DFT results

formula & symmetry & case & theory & result \\
\hline
P-4m2 HgCdTe2(001) [zincblende (100)] on P-4m2 CdZnTe2(001) [zincblende (100)], fit 2 & - & - & r²SCAN+rVV10 with HSE06 band edges & valence offset (film less substrate) 0.122 eV; conduction offset (film less substrate) -0.974 eV \\
Al3N3Sc2Zr4 & C2/c & - & r²SCAN & plasma frequency 3.12 eV; rms Fermi velocity 4.58 ×10⁵ m/s; resistivity times mean free path 24.4 ×10⁻¹⁶ Ω m²; lowest plasma frequency 2.07 eV; highest plasma frequency 3.54 eV; resistivity times mean free path along best axis 19.5 ×10⁻¹⁶ Ω m² \\
monosilane & C2/c & at 8 GPa & rMGGAC & computed smallest direct gap 5.244 eV \\
Cu2Au6In & C2/m & - & r²SCAN & elastic constant (C44) 47.2 GPa; elastic constant (C55) 24.2 GPa; elastic constant (C66) 44.3 GPa; elastic constant (C15) -0.7 GPa; elastic constant (C25) 0.8 GPa; elastic constant (C35) -3.4 GPa \\
Ge2MnSe4 & R-3m & - & r²SCAN+rVV10 & shear modulus 22.6 GPa; Young's modulus 57.6 GPa; Poisson ratio 0.27; density 5.62 g/cm³; hydrostatic bulk modulus 38.9 GPa; universal anisotropy index 1.9 \\
Y2ZnAl3 & Fmmm & - & r²SCAN & absorption of a small sphere in water (400 to 700 nm) 14 μm²/μm³; absorption of a small sphere in water (700 to 1350 nm) 6.6 μm²/μm³ \\
Ag5PaS5 & C2/m & - & r²SCAN & band centre from the valence band top (filled shells, S 3p) -3.32 eV \\
Ba2Sn & Pnma & Ba interstitial & HSE06 & transition level above valence band (+2/+1) 0.34 eV; transition level below conduction band (+2/+1) 0.02 eV; transition level above valence band (+1/0) 0.36 eV; transition level below conduction band (+1/0) 0.00 eV \\